Calculated properties

r²SCAN gives YMoC2 in Pnma a surface energy of the lowest termination of the easiest face of 1.24 J/m² and a work function of the lowest termination of the easiest face of 3.10 eV.
r²SCAN gives Ni₂CuSi₄ in R-3m, rhombohedral a surface energy of the lowest termination of the easiest face of 1.48 J/m² and a work function of the lowest termination of the easiest face of 4.88 eV.